r²SCAN+U predicts that SrCa3Mn2O8 [P4mm] has a net magnetisation per formula unit of 0.00 μB.
DFT (r2SCAN) predicts that SrCu3O4 [Cmmm] (remark: other calculations of this phase find no net moment) has a net magnetisation per formula unit of 1.00 μB.
optB86b-vdW+U+SOC predicts that C10H2CuF12O4 [P-1] has a net magnetisation per formula unit of 1.00 μB.
DFT (r2SCAN) gives Mg2Mn3ReO8 [C2/m] a net magnetisation per formula unit of 6.00 μB.
r²SCAN+rVV10 gives NiMnF8 [Pmmn] a net magnetisation per formula unit of 0.00 μB.
r²SCAN+rVV10 gives TlVO2F2 [Cmcm] a net magnetisation per formula unit of 0.00 μB.
DFT (r2SCAN) gives Ba2HfS5 [P2] a net magnetisation per formula unit of 0.00 μB.
DFT (LDA) gives GdRbS2 [R-3m] (remark: other calculations of this phase find no net moment) a net magnetisation per formula unit of 7.0 μB.
DFT (r2SCAN) gives La3Rh7Pd2 [R-3m] a net magnetisation per formula unit of 0.00 μB.
r²SCAN+rVV10 gives Ti5As2 [Pnma] (remark: the magnetic order is undecided) a net magnetisation per formula unit of 0.97 μB.
DFT (LDA) predicts that PbCd5Ti7O20 [P1] has a net magnetisation per formula unit of 0.00 μB.
DFT (r2SCAN) predicts that Sr5Si3 [I4/mcm] has a net magnetisation per formula unit of 0.00 μB.
DFT (r2SCAN) predicts that ZnBe2WN4 [P-42m] has a net magnetisation per formula unit of 0.00 μB.
HISS predicts that CdCrF6 [R-3] has a net magnetisation per formula unit of 2.0 μB.
r²SCAN+rVV10 predicts that Li2ScPuTe4 [P2/m] has a net magnetisation per formula unit of 0.00 μB.
r²SCANh predicts that La8PdTa6WO32 [P1] has a net magnetisation per formula unit of 0.00 μB.
DFT (r2SCAN) predicts that K3MoO4F [R3m] has a net magnetisation per formula unit of 0.00 μB.
r²SCAN+U gives Li2AgCrCl6 [R3] a net magnetisation per formula unit of 3.0 μB.
r²SCAN+rVV10 gives Sr3PbSeS3 [P4/nmm] a net magnetisation per formula unit of 0.00 μB.
PBE0 gives B2 LuIr [Pm-3m] a net magnetisation per formula unit of 0.00 μB.
DFT (r2SCAN) predicts that Hf5Ir3 [P6_3/mcm] has a net magnetisation per formula unit of 0.00 μB.
DFT (r2SCAN) predicts that ScB2N3 [Cmc2_1] has a net magnetisation per formula unit of 0.00 μB.
DFT (r2SCAN) predicts that NdNiRuAs2 [P4/nmm] (remark: 4f moments left out) has a net magnetisation per formula unit of 0.00 μB.
DFT (r2SCAN) gives Zr4GeSi7 [P-1] a net magnetisation per formula unit of 0.00 μB.
DFT-PBE predicts that PbIn4Te3 [I4/mcm] has a net magnetisation per formula unit of 0.00 μB.
PBEsol+SOC gives neodymium oxysulfide [P-3m1] (remark: other calculations of this phase find no net moment) a net magnetisation per formula unit of 5.90 μB.
DFT (r2SCAN) gives Fe3Pd4Pt [I4/mmm] (remark: another spin order may be lower) a net magnetisation per formula unit of 11.24 μB.
DFT (r2SCAN) gives Ru3Sn3As4 [Im-3m] a net magnetisation per formula unit of 0.00 μB.
DFT (r2SCAN) predicts that La2MgZrO6 [Fm-3m] has a net magnetisation per formula unit of 0.00 μB.
mBJ predicts that CsK2MnO4 [I-42m] (remark: other calculations of this phase find no net moment) has a net magnetisation per formula unit of 2.0 μB.
DFT (r2SCAN) predicts that LiSn(CN2)N [R3m] has a net magnetisation per formula unit of 0.00 μB.
DFT (r2SCAN) gives Sc8As3Se4 [C2/m] a net magnetisation per formula unit of 0.00 μB.